wurtzite GaN, Mo atom occupying a Ga lattice site, in the growth that favours it most by r²SCAN with HSE06 band edges (remark: further charges may be stable) -> formation energy with Fermi level at valence band top (charge +3) -2.24 eV, formation energy with Fermi level at valence band top (charge +2) -1.24 eV, formation energy with Fermi level at valence band top (charge +1) 0.16 eV
BiCuO2 (space group P21/m), Mg on Cu's site, in the growth that favours it most by r²SCAN+rVV10 with HSE06 band edges -> formation energy with Fermi level at valence band top (charge +1) 0.49 eV, formation energy with Fermi level at valence band top (charge 0) 2.31 eV
Li8PbO6 (space group R-3), Sm atom occupying a Pb lattice site, in the growth that favours it most by r²SCAN with HSE06 band edges (remark: further charges may be stable) -> formation energy with Fermi level at valence band top (charge +1) 2.25 eV, formation energy with Fermi level at valence band top (charge 0) 1.91 eV, formation energy with Fermi level at valence band top (charge -1) 3.38 eV
kesterite-type Ag2ZnGeSe4, Se vacancy, in the growth that favours it most by r²SCAN with HSE06 band edges (remark: further charges may be stable) -> formation energy with Fermi level at valence band top (charge +2) 0.87 eV, formation energy with Fermi level at valence band top (charge 0) 1.54 eV
CuGaTeSe (space group Cc), F atom occupying a Te lattice site, in the growth that favours it most by r²SCAN+rVV10 with HSE06 band edges -> formation energy with Fermi level at valence band top (charge +1) 1.43 eV, formation energy with Fermi level at valence band top (charge 0) 2.34 eV, formation energy with Fermi level at valence band top (charge -1) 2.81 eV
T-YTaO4, Ta vacancy, in the growth that favours it most by r²SCAN with HSE06 band edges -> formation energy with Fermi level at valence band top (charge +2) 2.49 eV, formation energy with Fermi level at valence band top (charge 0) 5.73 eV, formation energy with Fermi level at valence band top (charge -1) 8.03 eV, formation energy with Fermi level at valence band top (charge -2) 10.32 eV, formation energy with Fermi level at valence band top (charge -4) 16.16 eV
SrWON2 (space group P1), antisite O on the N sublattice, site 1a at 0.51 1.01 0.51, in equilibrium with the phases into which the crystal would decompose by r²SCAN with HSE06 band edges -> formation energy with Fermi level at valence band top (charge +1) -1.03 eV, formation energy with Fermi level at valence band top (charge 0) 0.37 eV
Ca4Bi2O (space group I4/mmm), interstitial Ca, in the growth that favours it most by r²SCAN+rVV10 with HSE06 band edges (remark: further charges may be stable) -> formation energy with Fermi level at valence band top (charge 0) 2.89 eV
Al2CS (space group P-4m2), N atom occupying a C lattice site, in the growth that favours it most by r²SCAN with HSE06 band edges -> formation energy with Fermi level at valence band top (charge +1) -1.08 eV, formation energy with Fermi level at valence band top (charge 0) 0.07 eV
Ag5SbS4 (space group Cmc21), interstitial H, in the growth that favours it most by r²SCAN with HSE06 band edges -> formation energy with Fermi level at valence band top (charge +1) 0.19 eV, formation energy with Fermi level at valence band top (charge -1) 2.67 eV
K2NiF4-type Ca2GeO4 (space group I4/mmm), Al atom occupying a Ge lattice site, in the growth that favours it most by r²SCAN with HSE06 band edges (remark: further charges may be stable) -> formation energy with Fermi level at valence band top (charge +1) 1.18 eV
KTbS2 (space group R-3m), Tm atom occupying a Tb lattice site, in the growth that favours it most by r²SCAN+rVV10 with HSE06 band edges -> formation energy with Fermi level at valence band top (charge +2) 0.54 eV, formation energy with Fermi level at valence band top (charge +1) 0.04 eV, formation energy with Fermi level at valence band top (charge 0) 0.05 eV
zinc-blende BP (space group F-43m), interstitial Cu, in the growth that favours it most by r²SCAN with HSE06 band edges -> formation energy with Fermi level at valence band top (charge +1) 3.02 eV, formation energy with Fermi level at valence band top (charge 0) 4.93 eV
zircon-type ScVO4, vanadium vacancy, in the growth that favours it most by r²SCAN with HSE06 band edges (remark: further charges may be stable) -> formation energy with Fermi level at valence band top (charge +3) 1.05 eV, formation energy with Fermi level at valence band top (charge +2) 1.83 eV, formation energy with Fermi level at valence band top (charge +1) 3.66 eV, formation energy with Fermi level at valence band top (charge 0) 6.17 eV, formation energy with Fermi level at valence band top (charge -1) 8.60 eV, formation energy with Fermi level at valence band top (charge -2) 11.65 eV
CuAlS2 (space group P-4m2), Al on Cu's site, in the growth that favours it most by r²SCAN with HSE06 band edges (remark: further charges may be stable) -> formation energy with Fermi level at valence band top (charge +2) -0.70 eV, formation energy with Fermi level at valence band top (charge +1) 1.27 eV, formation energy with Fermi level at valence band top (charge 0) 2.92 eV
C40 MoSi2, B atom occupying a Si lattice site, in the growth that favours it most by r²SCAN with HSE06 band edges -> formation energy with Fermi level at valence band top (charge 0) 1.29 eV, formation energy with Fermi level at valence band top (charge -1) 1.29 eV
SrCaP2 (space group P-62m), Si on P's site, site 2e at 0 0 0.19, in the growth that favours it most by r²SCAN+rVV10 with HSE06 band edges -> formation energy with Fermi level at valence band top (charge +2) 2.62 eV, formation energy with Fermi level at valence band top (charge +1) 2.12 eV, formation energy with Fermi level at valence band top (charge 0) 2.32 eV, formation energy with Fermi level at valence band top (charge -1) 2.93 eV
PtP2S6 (space group C2), Pt vacancy, in the growth that favours it most by r²SCAN+rVV10 with HSE06 band edges (remark: further charges may be stable) -> formation energy with Fermi level at valence band top (charge +2) 2.65 eV, formation energy with Fermi level at valence band top (charge 0) 2.50 eV, formation energy with Fermi level at valence band top (charge -1) 4.19 eV, formation energy with Fermi level at valence band top (charge -2) 5.45 eV, formation energy with Fermi level at valence band top (charge -3) 7.17 eV, formation energy with Fermi level at valence band top (charge -4) 9.09 eV
CaAlO(BO3) (space group Ccc2), Si atom occupying an Al lattice site, in the growth that favours it most by r²SCAN with HSE06 band edges -> formation energy with Fermi level at valence band top (charge +1) -3.79 eV, formation energy with Fermi level at valence band top (charge -1) 8.07 eV
CsNaTe (space group P4/nmm), Tm on Na's site, in the growth that favours it most by r²SCAN+rVV10 with HSE06 band edges (remark: further charges may be stable) -> formation energy with Fermi level at valence band top (charge +2) -3.11 eV, formation energy with Fermi level at valence band top (charge +1) -1.19 eV
BaSr2F6 (space group I4/mmm), S atom occupying a F lattice site, site 4d at 0 0.5 0.25, in the growth that favours it most by r²SCAN with HSE06 band edges (remark: further charges may be stable) -> formation energy with Fermi level at valence band top (charge +3) -4.89 eV, formation energy with Fermi level at valence band top (charge +2) -2.81 eV, formation energy with Fermi level at valence band top (charge 0) 3.14 eV, formation energy with Fermi level at valence band top (charge -1) 7.97 eV
monoclinic NaSbS2 (space group C2/c), Sn on Sb's site, in the growth that favours it most by r²SCAN with HSE06 band edges (remark: further charges may be stable) -> formation energy with Fermi level at valence band top (charge +1) 0.78 eV, formation energy with Fermi level at valence band top (charge 0) 0.42 eV, formation energy with Fermi level at valence band top (charge -1) 0.91 eV
Zn3In2Se6 (space group R3), In vacancy, site 3a at 0 0 0.5, in the growth that favours it most by r²SCAN+rVV10 with HSE06 band edges (remark: further charges may be stable) -> formation energy with Fermi level at valence band top (charge -3) 5.72 eV
BiGaTeO6 (space group P312), Cr on Ga's site, in the growth that favours it most by r²SCAN with HSE06 band edges (remark: further charges may be stable) -> formation energy with Fermi level at valence band top (charge +3) -1.15 eV, formation energy with Fermi level at valence band top (charge +2) -1.34 eV, formation energy with Fermi level at valence band top (charge +1) -1.05 eV, formation energy with Fermi level at valence band top (charge -1) 3.18 eV, formation energy with Fermi level at valence band top (charge -2) 6.00 eV